Calculations on BaIrRhO6 (space group P312) with HSE yield a conventional cell volume of 133.2 Å³, a number of atoms in the cell of 9 and a volume per atom of 14.80 Å³. With r2SCAN+U, we obtain for BaCd2V2O8 (space group I41/acd) a conventional cell volume (104 atoms) of 1511 Å³ and a volume per atom of 14.53 Å³. Calculations on V11S21 (space group R-3, #148) with r²SCAN yield a conventional cell volume (hexagonal axes, 192 atoms) of 3521 Å³. Calculations on A15 Nb3Ga with GGA-PBE yield a conventional cell volume (Z = 2) of 139.0 Å³. Calculations on NaOH (sodium hydroxide) (space group Fddd, #70) with GGA-PBE yield a conventional cell volume (Z = 16) of 585.6 Å³. With r2SCAN+U, we obtain for gillespite-type BaCrSi4O10 a conventional cell volume of 922.2 Å³ and a number of atoms in the cell of 64. With r²SCAN, we obtain for RbAgZn2Se3 (space group P42/mmc, #131) a conventional cell volume (Z = 2) of 372.4 Å³. With r2SCAN+U, we obtain for Ca3V2O7 (space group Cmc21, #36) a conventional cell volume of 554.4 Å³, a number of formula units Z of 4 and a volume per atom of 11.55 Å³. Calculations on Al2GaAs3 (space group Imm2, #44) with LDA yield a conventional cell volume of 268.4 Å³ and a number of formula units Z of 2. With EAM (force field), we obtain for WPt (space group Pmma, #51) a conventional cell volume (4 atoms) of 67.02 Å³. Calculations on Ba2AmSnO6 (space group Fm-3m, #225) with r²SCAN yield a conventional cell volume of 620.8 Å³, a number of atoms in the cell of 40 and a volume per atom of 15.52 Å³. With MEAM (force field), we obtain for Fe2Ni (space group P-3m1, #164) a conventional cell volume (Z = 1) of 34.73 Å³. With HSE, we obtain for Ba4SbTe2Cl (space group I4/mmm, #139) a conventional cell volume of 678.8 Å³ and a number of atoms in the cell of 16. With r2SCAN+rVV10, we obtain for CaNi5Sn2 (space group I4/mcm, #140) a conventional cell volume of 525.1 Å³ and a number of formula units Z of 4. With LDA, we obtain for gallium antimonide-I a conventional cell volume of 225.2 Å³, a number of formula units Z of 4 and a volume per atom of 28.15 Å³. With PET-OMat-S (machine-learned potential), we obtain for Mg2SnGeO6 (space group R3, #146) a conventional cell volume (hexagonal axes) of 321.6 Å³, a number of formula units Z of 3 and a volume per atom of 10.72 Å³.